With r²SCAN+rVV10, we obtain for Rh2Te2IBr (Cm) (evaluated at temperature T = 300 K) a median speed (heat carriers along the worst direction) of 0.61 km/s and a median lifetime (heat carriers along the worst direction) of 28 ps.

Calculations on Al4Be4C2Se3S3 (Pmm2) (temperature: 300) with Boltzmann equation in r²SCAN yield a mean lattice thermal conductivity in r2SCAN at 300 K of 48.5 W/(m K), a lattice thermal conductivity in its worst direction at 300 K by the Boltzmann equation in r2SCAN of 20.84 W/(m K), a ratio of the best direction's lattice thermal conductivity to the worst's at 300 K by the Boltzmann equation in r2SCAN of 3.03, a mean width of the phonons, as a share of their frequency, at 300 K by the Boltzmann equation in r2SCAN of 0.29 % and a share of the lattice thermal conductivity that is tunnelling between modes at 300 K by the Boltzmann equation in r2SCAN of 0.22 %.

With r²SCAN, we obtain for MoEuO4F (P2_1/c) (evaluated at temperature T = 300 K) a median free path (heat carriers) of 24 nm, a median speed (heat carriers) of 2.4 km/s and a median lifetime (heat carriers) of 8.4 ps.

Calculations on W5As4 (I4/m) with r²SCAN yield a unscreened plasma energy of free electrons of 3.74 eV, a least unscreened plasma energy over polarisations of 2.66 eV, a lowest plasmon of 23.07 eV, a sunlight absorbed by an opaque piece of 48 %, a daylight through a 10 nm film of 24 % and a width of hyperbolic range of 0.00 eV.

Calculations on rhombohedral GeSb2Te4 with r²SCAN+rVV10 yield a percent change of axes for 1 percent of volume (a) of 0.19 and a percent change of axes for 1 percent of volume (c) of 0.61.

Calculations on Ama2 Sr2GeSe4(010) on I4/mmm Ba2ZrS4(001) with r²SCAN+rVV10 with HSE06 band edges yield a valence offset (film less substrate) of -0.104 eV and a conduction offset (film less substrate) of 1.17 eV.

With r²SCAN, we obtain for SnGa5Rh6 (Cmmm) an electrons per atom (filled shells, Sn 5s) of 1.1, a band centre from the Fermi level (filled shells, Sn 5s) of -9.18 eV, an electrons per atom (filled shells, Sn 5p) of 2.4 and a band centre from the Fermi level (filled shells, Sn 5p) of -4.98 eV.

With r²SCAN, we obtain for Ba2TlKF8 (P2/m) an electrons per atom (filled shells, K 3p) of 6.0, a band centre from the valence band top (filled shells, K 3p) of -9.55 eV, an electrons per atom (filled shells, Tl 6s) of 0.7, a band centre from the valence band top (filled shells, Tl 6s) of -4.79 eV, an electrons per atom (filled shells, Tl 6p) of 0.5 and a band centre from the valence band top (filled shells, Tl 6p) of -2.85 eV.

With GAM, we obtain for Hg substituting for Ag (site 2 of 4) in AgVO3 (P1) (1 in 8) (remark: doubtful: it includes the strain energy of another functional's geometry) a substitution energy of 1.00 eV.

With r²SCAN + spin-orbit coupling, we obtain for ReThB4 (Cmmm) (remark: The undoped crystal's own electrons and holes change the coefficient by 10 μV/K or more up to 10²¹ per cm³ at 300 K, up to 10²¹ at 600 K and up to 10²¹ at 900 K, and the second set's often at heavier doping and lower temperature too. Those values, of which some even have their sign reversed, hang on the overlap, and on giving electrons and holes the same relaxation time. r2SCAN can close a real gap. HSE06 gives these bands no gap) a undoped Seebeck coefficient (300 K) of -7 μV/K, a undoped Seebeck coefficient (600 K) of -10 μV/K and a undoped Seebeck coefficient (900 K) of -13 μV/K.

With HSE06+BSE, we obtain for AgLi3Cl4 (I-42m) a binding energy of the lowest direct exciton of 1.281 eV, an energy of the lowest bright exciton of 3.830 eV and a refractive index at 589 nm with excitons of 1.828.

Calculations on MnZrGe (P-62m) with r²SCAN yield a nearest neighbours (Mn–Ge) of 2.55 Å and a nearest neighbours (Zr–Ge) of 2.81 Å.

Calculations on Ga2CuNb (P4/mmm) with r²SCAN yield a vibrational free energy (50 K) of 31 meV/atom, a vibrational free energy (100 K) of 27 meV/atom, a vibrational free energy (200 K) of 9 meV/atom, a vibrational free energy (298 K) of -19 meV/atom, a vibrational free energy (600 K) of -151 meV/atom and a vibrational free energy (1000 K) of -385 meV/atom.

Calculations on a (11-20)-oriented film of ordered Mg0.5Hg0.5I (thickness ≈ 8 Å, indices referred to the ordered cell, Cl substituted for the outermost I) with rMS-RPBEl yield an electron affinity of 2.64 eV.

With r²SCAN, we obtain for Hf4Ge2CN (P-3m1) a mean Bader charge (Hf) of 1.66 e, a mean Bader charge (Ge) of -1.20 e, a mean Bader charge (C) of -2.23 e and a mean Bader charge (N) of -2.02 e.

With r²SCAN+U, we obtain for PuCs2O2F4 (C2/m) an electrons per atom (filled shells, O 2p) of 4.3, a band centre from the valence band top (filled shells, O 2p) of -2.51 eV, an electrons per atom (filled shells, F 2p) of 5.6 and a band centre from the valence band top (filled shells, F 2p) of -2.09 eV.

With r²SCAN, we obtain for BiP3O9 (P2_1/c) (evaluated at temperature T = 300 K) a median free path (heat carriers) of 15 nm, a median speed (heat carriers) of 2.0 km/s and a median lifetime (heat carriers) of 6.7 ps.

With r²SCAN+rVV10 with HSE06 band edges, we obtain for Fd-3m LaMg2(110) on an Ia-3 Dy2O3(110) substrate (remark: this method failed a lab check: a barrier's change between two metals on one substrate; 4f levels left out) an electron barrier of 0.80 eV and a hole barrier of 4.69 eV.

With r²SCAN, we obtain for Ti3PdS6 (P-31c) a volume of 18.1 Å³/atom.

Calculations on AlBa2SbSe5 (Cmc2_1) with r²SCAN+rVV10 yield a field gradient Vzz (Al) of -1.19 ×10²¹ V/m², a field gradient's asymmetry (Al) of 0.52, a quadrupole coupling size (Al) of 4.21 MHz, a highest NQR line (Al) of 1.21 MHz, a field gradient Vzz (Sb) of -13.4 ×10²¹ V/m² and a field gradient's asymmetry (Sb) of 0.02.

With HSE06 + spin-orbit coupling, we obtain for the interface of GaAs0.8125P0.1875 with GaAs0.4375P0.5625, strained to GaAs0.8125P0.1875 (001) an electron barrier from the first layer into the second of 0.144 eV, a hole barrier from the first layer into the second of 0.124 eV, a calculated first layer's gap of 1.554 eV and a calculated second layer's gap of 1.822 eV.

With PBEsol+DMFT, we obtain for the neutral V_{Co} defect (site 1 of 2) in Zn6Co6Mg (Immm) (26-atom simulation cell) a largest lasting moment of a d shell in the paramagnet of 0.911 μB and a largest instantaneous moment of a d shell of 1.559 μB.

Calculations on the Ge_{Al} defect in AlMo (Fd-3m) (1 of 16 replaced) with HLE17 (remark: doubtful: the average over energy may be far from the value at the Fermi level itself, and can even change the other way) yield a density of states within about 0.4 eV of the Fermi level of 0.421 states/eV per atom.

Calculations on the V_{Mg} defect in MgCa2BaSi2O8 (P-3) with r²SCAN with HSE06 band edges yield a unpaired electrons (charge -1) of 1 and a unpaired electrons (charge -2) of 0.00.